[r2SCAN with independent particles and HSE06's gap, where absorption reaches 1 per μm] KLi11B2P2(PO4)4 (#44): photon energy at α = 1 × 10⁴ cm⁻¹ = 1.36 eV